Al2 As4 Ga3 Sb1 (space group R3m) was studied in r2SCAN+SOC, where its calculated smallest direct gap equals 0.156 eV.
Within DFT-LDA, CaMgBiBr (space group R-3m) (remark: doubtful: it relaxed to a cell whose proportions differ from the given one's by over 8%) is found to have a calculated smallest direct gap of 1.370 eV.
BeMg3S2Se2 (space group R3m) was studied in HSE06 hybrid DFT, where its calculated smallest direct gap equals 3.552 eV and its hole mass (harmonic mean over directions) equals 0.604 m_e.
Se1 Te1 Zn2 (space group P3m1) (at 2 GPa) was studied in LAK, where its calculated smallest direct gap equals 1.355 eV. Experimentally, ZnSe0.5Te0.5 (alloy, F-43m) at ambient pressure has a band gap of 2.3 eV.
Within HSE06 hybrid DFT, wurtzite indium antimonide (space group P63mc) is found to have a calculated smallest direct gap of 0.334 eV. Experiment gives InSb (zincblende, F-43m) a band gap of 0.18 eV (298 K).
bismuth telluride (Bi2Te3) (space group P-3m1) (biaxial ε_∥ = -1%, (0001) plane) was studied in PBE0, where its calculated smallest direct gap equals 1.736 eV. Experiment gives unstrained Bi2Te3 (R-3m) a smallest direct gap of 0.18 eV.
Within evGW@r2SCAN, Au1 Cl1 I1 Rb1 (space group R3m) is found to have a calculated smallest direct gap of 7.137 eV.
Bi1 Cd1 Cl1 S2 (space group C2/m) was studied in HSE06 hybrid DFT, where its calculated smallest direct gap equals 2.611 eV.
Within rev-vdW-DF2, Cl1 I4 Rb5 (space group Immm) is found to have a calculated smallest direct gap of 3.659 eV.
wurtzite MgSe (space group P63mc) (+1.5% biaxial strain in the (11-20) plane, other dimensions held) was studied in AM05, where its calculated smallest direct gap equals 2.542 eV. Measurements on unstrained MgSe (zinc blende, F-43m) find a band gap of 4.05 eV (300 K).
Within HSE06+D3(BJ), Hf2 S1 Se5 Sn1 (space group Cm) (uniaxially strained by +3% along [010]) is found to have a calculated smallest direct gap of 0.803 eV, an energy relative to the unstrained cell of 7.001 meV/atom and a uniaxial stress, positive in tension of 3.086 GPa.
the (11-20) Ga1 In1 P2 surface (space group P3m1) (4.0 Å slab) was studied in vdW-DF-cx, where its calculated smallest direct gap equals 1.997 eV. When bulk Ga0.5In0.5P (alloy, F-43m) is measured, the band gap is 1.98 eV.
Within rVV10, fluorine (F) (space group R-3m) (at 3 GPa) is found to have a calculated smallest direct gap of 1.457 eV.
Pb5 Se6 Sn1 (space group P-3m1) was studied in LAK, where its calculated smallest direct gap equals 0.757 eV.
Within DD-r2SCANH, Al2 Lu1 O6 Y1 (space group P-3m1) is found to have a calculated smallest direct gap of 6.912 eV.
Al2 O6 W1 (space group P-31m) (biaxially strained by -3.6% in the (0001) plane, cell otherwise fixed) was studied in HSE06 hybrid DFT, where its calculated smallest direct gap equals 4.594 eV.